* SrLaPd (Cmcm, no. 63): r2SCAN+rVV10 total magnetic moment per formula unit 0.00 μB